Simulation summary

| Compound | Space group | Case | Method | Remark | Result | experiment |
|---|---|---|---|---|---|---|
| C6H9ClN2O2 | C2/c | - | r²SCAN+rVV10 | - | m_e* (DOS) 4.6 m_e; N_c at 300 K 2.5e+20 per cm³; energy separation to the next conduction band 0.02 eV; effective mass (holes) 6.6 m_e; hole DOS effective mass 10 m_e; hole effective density of states (Nv) at 300 K 8.2e+20 per cm³ | - |
| CoPtAl2 | P2_1 | - | DFT-PBEsol | - | enthalpy of formation -0.72 eV per atom | - |
| alpha-B | - | -0.8% uniaxial deformation along [11-20] | DFT-PBEsol | doubtful: two programs disagree under PBEsol | electron effective mass m* 1.31 m_e | unstrained B (β-rhombohedral, R-3m): electron mass = 4.5 m_e |
| Ba11In6O3 | I4/mcm | - | DFT-r2SCAN | without LO-TO splitting | ω_max(Γ) 282 cm⁻¹ | - |
| CdMnO2Cl | P21/m | - | DFT-HSE06 | - | largest absolute integrated magnetization in any Mn atomic sphere 3.21 μB | - |
| BaMo3(BO3)4 | C2 | - | r²SCAN+U shifted to the HSE06 gap | - | calculated absorption onset relative to the band gap 0.13 eV; direct absorption edge (α = 10 μm⁻¹) 4.35 eV; optical absorption coefficient for vertical transitions at a wavelength of 589 nm 0.50 per μm; ideal PCE at 0.5 μm absorber thickness (direct transitions only) 16.9 % | - |
| Ag4Te2Se | C2/m | - | DFT-r2SCAN | - | absorption cross section per unit volume of a small sphere in water from 400 to 700 nm 11 μm²/μm³; absorption cross section per unit volume of a small sphere in water from 700 to 1350 nm 3.3 μm²/μm³ | - |
| Ca2ZnPb | Fm-3m | - | DFT-r2SCAN | - | DOS at E_F with SOC 0.12 per eV per atom | - |
| MgAl2O4 | I-42m | - | DD-r²SCANH | - | difference between the lowest direct and fundamental band gaps (E_dir − E_g) in DD-r2SCANH 0.14 eV | - |
| film of Cd on Si(110) | - | - | DFT-r2SCAN | - | interface energy E_int 0.808 J/m^2 | - |
| HfAl2Ge | I4/mmm | - | DFT-r2SCAN | - | per-atom electron population of the occupied Ge(4p) states 2.7; germanium 4p band centre (filled states only, Fermi level at zero) -4.26 eV | - |
| SbAl3P4 | P3m1 | - | DFT-PBEsol | - | minimum optical phonon frequency ω_min at the Γ point (imaginary modes negative) -37.61 cm⁻¹ | - |